Within DFT-r2SCAN, Cs2RbNdF6 [P21/c] is found to have a unit-cell volume (Z = 2) of 470.2 Å³.
Within DFT-PBEsol, La3Os4Fe4B6 [Fmm2] is found to have a unit-cell volume (68 atoms) of 879.4 Å³ and a volume per atom of 12.93 Å³.
Sc<sub>4</sub>Pd<sub>2</sub>HgIn [#12] was studied in SOGGA, where its unit-cell volume (Z = 2) equals 308.2 Å³ and its volume per atom equals 19.26 Å³.
Within DFT-PBEsol, AgCl [#186] is found to have a unit-cell volume of 101.7 Å³, a number of formula units Z of 2 and a volume per atom of 25.43 Å³.